Task: estimate the r2SCAN result for Pr2NiGa12 (P4/nbm).
Answer: second-order elastic constant C11 135 GPa, second-order elastic constant C12 40.8 GPa, second-order elastic constant C13 48.4 GPa, second-order elastic constant C33 174 GPa, second-order elastic constant C44 58.7 GPa and second-order elastic constant C66 46.3 GPa

Task: estimate the r2SCAN+rVV10 result for MoOF4 (No. 14).
Answer: second-order elastic constant C44 9.9 GPa, second-order elastic constant C55 8.7 GPa, second-order elastic constant C66 12.0 GPa, second-order elastic constant C15 1.6 GPa, second-order elastic constant C25 -1.4 GPa and second-order elastic constant C35 -0.4 GPa

Task: estimate the r2SCAN+U result for BaMoO3 (No. 20).
Answer: second-order elastic constant C11 190 GPa, second-order elastic constant C12 82.0 GPa, second-order elastic constant C13 53.1 GPa, second-order elastic constant C22 191 GPa, second-order elastic constant C23 69.8 GPa and second-order elastic constant C33 126 GPa

Task: estimate the r2SCAN result for Ca3VN3 (No. 63).
Answer: second-order elastic constant C11 168 GPa, second-order elastic constant C12 68.4 GPa, second-order elastic constant C13 54.8 GPa, second-order elastic constant C22 159 GPa, second-order elastic constant C23 50.8 GPa and second-order elastic constant C33 175 GPa

Task: estimate the r2SCAN+U result for BaSrCrO4 (No. 11).
Answer: second-order elastic constant C46 -9.9 GPa

Q: What does r2SCAN give for Mg3Ag2 (No. 139)?
A: The second-order elastic constant C11 is 81.2 GPa, the second-order elastic constant C12 is 55.8 GPa, the second-order elastic constant C13 is 51.2 GPa, the second-order elastic constant C33 is 71.0 GPa, the second-order elastic constant C44 is 55.2 GPa and the second-order elastic constant C66 is 56.1 GPa.

Task: estimate the r2SCAN+rVV10 result for AgHg2InS4 (Cm).
Answer: second-order elastic constant C11 77.8 GPa, second-order elastic constant C12 44.7 GPa, second-order elastic constant C13 48.6 GPa, second-order elastic constant C22 76.0 GPa, second-order elastic constant C23 46.8 GPa and second-order elastic constant C33 70.4 GPa

Q: What does r2SCAN+rVV10 give for C17H15NO4 (No. 1)?
A: The second-order elastic constant C11 is 18.3 GPa, the second-order elastic constant C12 is 9.3 GPa, the second-order elastic constant C13 is 11.7 GPa, the second-order elastic constant C22 is 25.0 GPa, the second-order elastic constant C23 is 13.1 GPa and the second-order elastic constant C33 is 16.3 GPa.

Q: What does r2SCAN+rVV10 give for C22H34MnN6O12 (No. 2)?
A: The second-order elastic constant C11 is 33.5 GPa, the second-order elastic constant C12 is 15.3 GPa, the second-order elastic constant C13 is 14.7 GPa, the second-order elastic constant C22 is 29.7 GPa, the second-order elastic constant C23 is 18.1 GPa and the second-order elastic constant C33 is 59.5 GPa.

Task: estimate the r2SCAN result for BaSrPdO3 (Imm2).
Answer: second-order elastic constant C11 139 GPa, second-order elastic constant C12 53.9 GPa, second-order elastic constant C13 60.0 GPa, second-order elastic constant C22 250 GPa, second-order elastic constant C23 56.1 GPa and second-order elastic constant C33 219 GPa

Task: estimate the r2SCAN result for Sr2TbRuO6 (P21/c).
Answer: second-order elastic constant C44 68.2 GPa, second-order elastic constant C55 59.9 GPa, second-order elastic constant C66 94.8 GPa, second-order elastic constant C15 -3.0 GPa, second-order elastic constant C25 3.4 GPa and second-order elastic constant C35 -2.7 GPa

Q: What does r2SCAN give for CaGe(SO4)3 (No. 161)?
A: The second-order elastic constant C11 is 111 GPa, the second-order elastic constant C12 is 38.5 GPa, the second-order elastic constant C13 is 63.5 GPa, the second-order elastic constant C33 is 90.5 GPa, the second-order elastic constant C44 is 52.9 GPa and the second-order elastic constant C14 is -16.5 GPa.

Task: estimate the r2SCAN result for Sr3Cu2Au4 (No. 12).
Answer: second-order elastic constant C11 82.7 GPa, second-order elastic constant C12 53.1 GPa, second-order elastic constant C13 36.3 GPa, second-order elastic constant C22 108 GPa, second-order elastic constant C23 53.8 GPa and second-order elastic constant C33 83.7 GPa

Q: What does r2SCAN give for Ti2SiC MAX phase?
A: The second-order elastic constant C11 is 321 GPa, the second-order elastic constant C12 is 81.6 GPa, the second-order elastic constant C13 is 107 GPa, the second-order elastic constant C33 is 345 GPa and the second-order elastic constant C44 is 148 GPa.

Task: estimate the r2SCAN result for MnRh2Zn6 (C2/m).
Answer: second-order elastic constant C46 0.0 GPa

Q: What does r2SCAN give for RbCuO2 (No. 63)?
A: The second-order elastic constant C44 is 17.8 GPa, the second-order elastic constant C55 is 7.8 GPa and the second-order elastic constant C66 is 8.4 GPa.